DFT results

According to r2SCAN meta-GGA, tetragonal barium neodymium platinum oxide BaNd$_{2}$PtO$_{5}$ in P4/mbm (T/K = 600) has a wavenumber below which vibrational modes carry 50% of the heat current of 61 cm⁻¹ and a wavenumber below which vibrational modes carry 90% of the heat current of 379 cm⁻¹. According to r2SCAN+U, orthorhombic Ni$_{3}$(BO$_{3}$)$_{2}$ in Pnnm (T/K = 600) has a wavenumber below which vibrational modes carry 50% of the heat current of 85 cm⁻¹ and a wavenumber below which vibrational modes carry 90% of the heat current of 209 cm⁻¹.